Computed values

formula, symmetry, case, method, remark, result
tetragonal Pt12MnY3, No. 123, -, DFT-r2SCAN, -, largest spin moment within a sphere 4.18 μB
tetragonal Ag6Se2S, No. 136, -, DFT-HSE06, -, calculated least direct gap 1.31 eV; calculated band gap with spin-orbit coupling 0.90 eV
SmPu2O6, P-3m1, -, DFT-r2SCAN, "One compound that might be among its lowest competing phases, SmPu9O20 (structure by analogy, space group P-1, with 30 atoms in its primitive cell), went uncalculated, so the energy above the hull may be too low", energy above hull 21 meV/atom
cubic FeGe, -, -, r2SCANh, -, energy of formation 0.16 eV per atom
FeInCr2O8, C2/m, -, r2SCAN+U, -, energy of formation -1.72 eV per atom
monoclinic AgPdBa4, No. 15, -, r2SCAN+rVV10, -, calculated band gap 0.00 eV
L21 Fe2TiSi, -, using the TiFe2Ge cell parameters, AM05, -, net moment 0.00 μB per atom
monoclinic Al2O3, No. 14, -, DFT-r2SCAN, -, mean Bader basin volume (Al) 3.4 Å³; mean Bader basin volume (O) 13.6 Å³
tetragonal Pt8La2As, No. 123, -, DFT-r2SCAN, -, volume 18.3 Å³ per atom
cubic InWTi2(111) surface, No. 225, -, DFT-r2SCAN, -, surface energy 2.22 J/m²
trigonal Al2TiRu3, No. 164, -, DFT-PBEsol, -, bulk modulus 227 GPa
SrCd2Sb2, P-3m1, "(10-11) surface, ending in Cd over Sb, from the bulk band edges", DFT-HSE06, -, surface electron affinity 3.29 eV